| Crystal | Space group | Case | Theory | Result |
|---|---|---|---|---|
| Sc3Si2 | P4/mbm | - | DFT (r2SCAN) | elastic constant C11 202 GPa; elastic constant C12 50.0 GPa; elastic constant C13 56.1 GPa; elastic constant C33 140 GPa; elastic constant C44 80.4 GPa; elastic constant C66 58.9 GPa |
| Ca3InBi2N | Immm | - | r2SCAN+rVV10 | volume 25.4 Å^3/atom |
| Ni2RhSn4 | R-3m | - | DFT (r2SCAN) | volume 18.8 Å^3/atom |
| Sr2MnHfO6 | P4/mmm | - | r2SCAN+U | in-plane electron effective mass m*_ab 0.28 m_e |
| ZrO2 | Pca21 | - | DFT (r2SCAN) | mass-specific heat capacity at 300 K 0.466 J/g·K |
| antifluorite Na2Se | Fm-3m | - | r2SCAN+rVV10 | one-dimensional rms displacement of Na atoms at 298 K 0.137 Å; one-dimensional rms displacement of Se atoms at 298 K 0.114 Å |
| CrCoAs2 | Pmn21 | - | DFT (r2SCAN) | elastic constant C44 88.2 GPa; elastic constant C55 39.8 GPa; elastic constant C66 97.8 GPa |
| Y(SeH)Se | Pmn21 | - | r2SCAN+rVV10 | electron effective mass m_e* along the c direction 0.58 m_e; electron mass parallel to the a-axis 0.93 m_e; electron effective mass along b 3.0 m_e |
| Y4CuIn(010) | P21/m | t_film = 10.4 Å | N12 | density of states within about 0.2 eV of the Fermi energy 1.324 states/eV per atom |
| B7As3Sb4 | R3 | -3.6% biaxial (0001) strain at constant perpendicular cell length | hybrid DFT (HSE06) | computed energy band gap 1.23 eV |
| Tl2Nb3Br9 | C2/m | - | r2SCAN+rVV10 | thallium electric field gradient (V_zz) 8.60 ×10²¹ V/m²; Tl-site field-gradient asymmetry parameter 0.74 |
| Al2SbP | I-42d | temperature: 300, mass of: P, mass: 121.8 | Boltzmann equation in the hybrid HSE06, with P's mass set to 121.8 | wave-like tunneling fraction of κ_L at 300 K from the HSE06 Boltzmann transport equation with one element's atomic mass altered 0.38 %; four-phonon scattering fraction for heat-carrying phonons at 300 K (BTE, HSE06, one element's mass changed) 22.5 %; MFP above which phonons carry half of the heat at 300 K (HSE06 Boltzmann transport, mass of one element altered) 249.1 nm; HSE06 phonon BTE thermal conductivity in the a direction at 300 K with a modified mass for one atomic species 62.36 W/m·K; κ_L along b at 300 K (BTE, HSE06, one element's mass modified) 62.36 W/m·K; κ_ph parallel to c at 300 K from the Peierls–Boltzmann equation at the HSE06 level, with one element assigned a different mass 55.07 W/m·K |
| SrAgSbSe3 | P21/m | - | r2SCAN+rVV10 | bulk modulus under hydrostatic loading 40.9 GPa |
| Ti5VRh4 | P4/mmm | - | DFT (r2SCAN) | mass density 7.86 g/cm3 |
| Sr2Pb2Cu2RuO8Cl | P4/mmm | - | r2SCAN+U | size of the Ru NMR quadrupolar coupling C_Q 171 MHz; position of the highest-frequency peak in the ruthenium NQR spectrum 51.4 MHz; chlorine electric field gradient (V_zz) 2.72 ×10²¹ V/m²; Cl-site field-gradient asymmetry parameter 0.00; size of the Cl NMR quadrupolar coupling C_Q 5.37 MHz; position of the highest-frequency peak in the chlorine NQR spectrum 2.68 MHz |
| CaSn2Se3 | Immm | - | r2SCAN+rVV10 | elastic constant C11 92.5 GPa; elastic constant C12 12.9 GPa; elastic constant C13 54.5 GPa; elastic constant C22 139 GPa; elastic constant C23 14.3 GPa; elastic constant C33 96.4 GPa |